First-principles data

Compound & Symmetry & Theory & Result \\
\hline
PtMg$_{7}$ & Fm-3m & PBEsol & cell volume V (Z = 4) 627.6 Å³ \\
Sc$_{6}$Al$_{2}$O & Fm-3m & WC & unit cell volume (36 atoms) 669.7 Å³ \\
Mn2OsO3(OH)3 & P63cm & r²SCAN+rVV10 & unit cell volume 237.6 Å³; number of formula units Z 2; volume per atom 9.900 Å³ \\
Ca$_{2}$MnTcO$_{6}$ & C2/m & r2SCAN & unit cell volume (20 atoms) 219.4 Å³ \\
KMgSbBr$_{2}$Cl$_{4}$ & C2 & PET-OMat-S (machine-learned potential) & unit cell volume (Z = 2) 586.5 Å³ \\
AgNiP & Pnma & LDA & volume of the unit cell (12 atoms) 158.9 Å³; volume per atom 13.24 Å³ \\
hcp Cd & P63/mmc & PBEsol+D3 & cell volume 40.82 Å³; number of atoms in the cell 2; volume per atom 20.41 Å³ \\
CaAgZn & Imm2 & r2SCAN & conventional cell volume (12 atoms) 262.3 Å³ \\
Ag3Sc2AlO6 & C2/m & LDA & cell volume 294.6 Å³; number of atoms in the cell 24 \\
GeTiO$_{4}$ & C222$_{1}$ & SevenNet-l3i5 (machine-learned potential) & unit cell volume (Z = 4) 518.2 Å³ \\
NaAlH4 & I41/a & PBE & cell volume V 277.3 Å³; number of formula units Z 4 \\
Pb$_{2}$MgS$_{3}$ & P-3m1 & mBEEF & unit cell volume 141.2 Å³; number of formula units Z 1; volume per atom 23.53 Å³ \\
In$_{5}$GaSb$_{6}$ & Cm & r2SCAN & conventional cell volume (24 atoms) 819.8 Å³; volume per atom 34.16 Å³ \\
ordered Sn$_{0.125}$Ge$_{0.875}$ & P3m1 & GFN1-xTB (tight binding) & unit cell volume (8 atoms) 201.8 Å³ \\
H4Hg2N2BrCl & Pmm2 & HSE06 & unit cell volume (Z = 1) 164.5 Å³; volume per atom 16.45 Å³ \\
α-Ta$_{2}$C & - & r2SCAN & cell volume V (Z = 1) 41.42 Å³ \\